orthorhombic dysprosium iron silicide (Dy3Fe2Si3) (No. 63), (0 1 0) surface, terminated by 2 Dy over 2 Si / r2SCAN meta-GGA / tensile surface stress averaged over directions 0.8 N/m
monoclinic silver palladium fluoride (Ag2PdF5) (No. 15) / r2SCAN meta-GGA / magnetic moment 0.00 μB/atom
Au3In2Sn, (010) film, about 8 Å thick (on the ordered crystal's own axes) / HSE06 hybrid DFT / work function 3.93 eV
orthorhombic dipotassium triselenide (K2Se3) (No. 36), p-type conduction / HSE06 with spin–orbit coupling / highest power factor over relaxation time (300 K) 10 ×10¹⁰ W/(m K² s) / highest power factor over relaxation time (600 K) 15 ×10¹⁰ W/(m K² s) / highest power factor over relaxation time (900 K) 17 ×10¹⁰ W/(m K² s)
monoclinic Na2ZnSi2S6 (No. 9) / HSE06 hybrid DFT / theoretical band gap 4.33 eV
orthorhombic cesium mercury plutonium sulfide (CsHgPuS3) (No. 63) / r2SCAN+rVV10 / other spins edge below the valence band top 1.64 eV / other spins edge above the conduction band bottom 0.29 eV
hexagonal Tb3CuSiSe7 (No. 173) / r2SCAN meta-GGA / nearest neighbours (Si–Se) 2.25 Å / nearest neighbours (Cu–Se) 2.35 Å / nearest neighbours (Tb–Se) 2.87 Å
orthorhombic HfTi2V6Mn3 intermetallic (No. 71), biaxial ε∥ = -2.4%, (001) plane / DFT (PBEsol) / lowest optical phonon at the zone centre (negative if imaginary) 136.4 cm⁻¹
cubic Ti3Sn intermetallic (No. 221) / r2SCAN meta-GGA / lattice constant a 4.155 Å / density 6.073 g/cm³ / mean distance to the nearest neighbour 2.938 Å / shortest distance from Sn to its first shell of neighbours 2.938 Å / longest distance from Sn to its first shell of neighbours 2.938 Å [expt.: Ti3Sn (P63/mmc): density = 6 g/cm³]
rhombohedral Ba2Pt6SiAs (No. 166) / r2SCAN meta-GGA / formation energy -0.82 eV/atom
tetragonal Ca6Mg2CN (No. 123) / BLYP / density of states within about 0.2 eV of the Fermi level 0.918 states/eV per atom
tetragonal Zr4Ru5In intermetallic (No. 123) / r2SCAN meta-GGA / nearest neighbours (Zr–Ru) 2.75 Å / nearest neighbours (Ru–In) 2.83 Å